Simulation summary

| compound | symmetry | method | result |
|---|---|---|---|
| AgCa2S4Sb | Fmm2, #42 | r2SCAN | mean atomic volume 23 Å³/atom |
| Y3Ir7Zn2 intermetallic | R-3m, #166 | r2SCAN | electron occupation of the 4d subshell per yttrium atom 2.1; centroid of the occupied Y 4d PDOS (EF = 0) -2.99 eV; electron occupation of the 5d subshell per iridium atom 8.0; centroid of the occupied Ir 5d PDOS (EF = 0) -3.08 eV; electron occupation of the 3d subshell per zinc atom 9.9; centroid of the occupied Zn 3d PDOS (EF = 0) -7.43 eV |